DFT results

[DFT-PBE] orthorhombic perovskite barium titanium oxide: cell volume = 134.7 Å³, number of atoms in the cell = 10